First-principles data

When melt-quenched amorphous Si0.75C0.17O0.08 (density 2.451 g/cm³) is calculated with r2SCAN+rVV10 (remark: a learned potential made the glass), the harmonic heat capacity (500 K) is 0.894 J/(g K) and the harmonic heat capacity (600 K) is 0.929 J/(g K). We ran r2SCAN + spin-orbit coupling on orthorhombic GaSbS3 (Pnma) and found that its undoped conductivity over relaxation time (a, 900 K) is 0.00033 ×10¹⁸ per Ω m s, its undoped conductivity over relaxation time (b, 900 K) is 0.00056 ×10¹⁸ per Ω m s and its undoped conductivity over relaxation time (c, 900 K) is 0.00026 ×10¹⁸ per Ω m s. We ran r2SCAN+rVV10 with HSE06 band edges on a sulfur antisite on the germanium site in monoclinic SnGeS3 (P21/c) and found that its transition level above valence band (+2/0) is 0.58 eV, its transition level below conduction band (+2/0) is 1.59 eV, its transition level above valence band (0/-1) is 0.67 eV, its transition level below conduction band (0/-1) is 1.50 eV, its transition level above valence band (-1/-2) is 0.83 eV and its transition level below conduction band (-1/-2) is 1.33 eV. We ran r²SCAN on cubic AlPdY4 (F-43m) and found that its superconducting gap is 0.16 meV, its gap spread is 14 %, its London penetration depth is 150 nm, its coherence length is 150 nm, its Sommerfeld coefficient with phonon enhancement is 19 mJ/(K² mol of formula units) and its states of both spins at Fermi level is 0.87 per eV per atom. We ran r²SCAN on the (100) surface plane of ordered inverse spinel magnesium gallium oxide (P4122) (outermost layer half a plane of Ga2O4, subsurface MgGa3O4) and found that its surface energy is 1.88 J/m². We ran r²SCAN on cubic Cr3Nb3N (Fd-3m) and found that its mean Bader basin volume (Nb) is 14.6 Å³, its mean Bader basin volume (Cr) is 13.4 Å³ and its mean Bader basin volume (N) is 10.0 Å³. When a 2D form of orthorhombic MoSSe (Pmmn) (1-layer slab) is calculated with rVV10, the cleavage energy is 0.45 J/m². When TmTa2B6 (P6/mmm) is calculated with r2SCAN, from the optical spectrum, the plasma energy of the free electrons is 6.41 eV.